Computed values

crystal; space group; case; experiment; functional; remark; result
SnGa₂Sr₃Si; Imm2; [001], [100] shear strain component = +2.25%; -; LDA; -; DOS within ~0.2 eV of E_F 0.316 states/eV per atom
ScLuSe₂; R3m; -; -; PBEsol; -; "DOS within ~0.2 eV of E_F 0.347 states/eV per atom; Fermi-surface average of v_F 3.193 10⁵ m/s; shear modulus (VRH average) 51.26 GPa; aggregate Young's modulus Y (VRH) 129.4 GPa; elastic constant C11 145.8 GPa; elastic constant C12 50.28 GPa"
ZrNi2Si2; I4/mmm; +2% biaxial strain in the (001) plane; -; TM; -; "DOS within ~0.2 eV of E_F 0.535 states/eV per atom; elastic strain energy 7.376 meV atom⁻¹; half-trace of the in-plane stress tensor (compression negative) 4.651 GPa"
rock-salt YAs; Fm3̄m; -; -; r2SCAN; -; DOS within ~0.2 eV of E_F 0.077 states/eV per atom
TiFeO3; R-3m; on the lattice of TiRuO3; unstrained TiFeO3 (ilmenite, R-3): ordered moment 4 μB (for Fe); r2SCAN; -; "DOS within ~0.2 eV of E_F 0.963 states/eV per atom; spin polarization around the Fermi energy 52.75 %; largest atomic spin magnetic moment 3.357 Bohr magnetons"
GaZn₂AuLa; I4mm; -; -; LDA; -; DOS within ~0.2 eV of E_F 0.517 states/eV per atom
BiCu₂; P6₃/mmc; -; -; LAK; -; DOS within ~0.2 eV of E_F 0.353 states/eV per atom
AgNa₃Te; P6₃/m; -; -; rev-vdW-DF2; doubtful; DOS within ~0.2 eV of E_F 0.211 states/eV per atom